Computed values

Pd3PtGe in #6
functional: MACE-MPA-0 (machine-learned potential)
cell volume (Z = 1): 81.57 Å³
volume per atom: 16.31 Å³

cubic InN
functional: RPBE
cell volume: 134.8 Å³
number of formula units Z: 4

La3H2FCl6 in #8
functional: rVV10
cell volume: 557.3 Å³
number of formula units Z: 2
volume per atom: 23.22 Å³

BaSr3 in #166
functional: DFT (r2SCAN)
cell volume (hexagonal axes): 692.5 Å³
number of formula units Z: 3

Bi2O3 in #166
functional: DFT (r2SCAN)
cell volume (hexagonal axes): 260.1 Å³
number of atoms in the cell: 15
volume per atom: 17.34 Å³

V3Co20B6 in Fm-3m
functional: DFT (r2SCAN)
cell volume (Z = 4): 1117 Å³

ordered Al0.2In0.4Ga0.4N in #71
functional: DFT (PBEsol)
cell volume: 211.7 Å³
number of atoms in the cell: 20

CsPb2F5 in #139
functional: PET-MAD-S 1.6 (machine-learned potential)
cell volume: 315.3 Å³
number of atoms in the cell: 16
volume per atom: 19.71 Å³